Simulation summary

Task: estimate the r²SCAN result for Pd7Hg3Ba2O14 (C2/m, #12).
Answer: net magnetization 0.010 T and spin polarization at EF -66 %

Q: What does r²SCAN give for CaMnNb2N4 (Cmcm)?
A: The largest sphere-integrated spin magnetic moment is 2.53 μB.

Task: estimate the HSE06 result for ordered In0.75Al0.25P0.25As0.75 (Pmm2, #25) (4 GPa) (remark: without LO-TO splitting).
Answer: ω_max(Γ) 417 cm⁻¹

Task: estimate the r2SCAN+rVV10 result for HgCsIBr2 (P21/m, #11).
Answer: E_hull 13 meV per atom, cohesive energy 2.28 eV per atom, ρ_calc 5.54 g/cc and ΔHf (incl. SOC) -1.094 eV per atom

Q: What does r²SCAN give for Hg2CaRb3F9 (P-3m1, #164)?
A: The enthalpy of formation is -2.68 eV per atom.

Task: estimate the HSE06 with spin–orbit coupling result for CuCaP (P63/mmc, #194).
Answer: intrinsic σ/τ at 300 K 0.0015 ×10¹⁸ per Ω m s, intrinsic σ/τ at 600 K 0.22 ×10¹⁸ per Ω m s and intrinsic σ/τ at 900 K 1.5 ×10¹⁸ per Ω m s

Task: estimate the r²SCAN result for GaFeNi2 (100) (Fm-3m, #225) (half a plane of FeGa termination above 2 Ni).
Answer: atom-projected moment m of the Fe atoms closest to the surface 3.22 μB and atom-projected moment m of the Ni atoms closest to the surface 0.60 μB

Task: estimate the r²SCAN result for the Ge_Si-H_i complex in diamond cubic silicon.
Answer: transition level ε(+1/-1) measured from the VBM 0.49 eV